formula; space group; theory; cell volume (hexagonal axes) [Å³]; number of atoms in the cell; volume per atom [Å³]
ZrPdSi2; R-3m, No. 166; MS2; 193.0; 12; 16.08